Within r²SCAN shifted to the HSE06 gap, cubic Ac2MgO6Ru (Fm-3m) is found to have a direct absorption coefficient at 589 nm of 82 per μm and an ideal PCE at 0.5 μm absorber thickness (direct transitions only) of 13.2 %.
KLaFeAmO6 (F-43m) was studied in r²SCAN+U shifted to the HSE06 gap, where its direct absorption coefficient at 589 nm equals 0.00 per μm and its ideal PCE at 0.5 μm absorber thickness (direct transitions only) equals 5.2 %.
cubic Co3MnSe4 (P-43m) was studied in r²SCAN shifted to the HSE06 gap, where its direct absorption coefficient at 589 nm equals 26 per μm and its ideal PCE at 0.5 μm absorber thickness (direct transitions only) equals 20.5 %.
Within r²SCAN shifted to the HSE06 gap, cubic OsSbTa (F-43m) is found to have a direct absorption coefficient at 589 nm of 0.00 per μm and an ideal PCE at 0.5 μm absorber thickness (direct transitions only) of 6.2 %.
cubic Fr2I6InRb (Fm-3m) was studied in r²SCAN+rVV10 shifted to the HSE06 gap, where its direct absorption coefficient at 589 nm equals 0.00 per μm and its ideal PCE at 0.5 μm absorber thickness (direct transitions only) equals 5.4 %.